Computed values

- Au6Ca [C2/c, #15]: r²SCAN E_form -0.39 eV/atom
- Pt2Rh2NiCo4 [C2/m, #12]: r2SCAN with spin–orbit coupling orbital moment μL of Ni for b-axis magnetisation 0.038 μ_B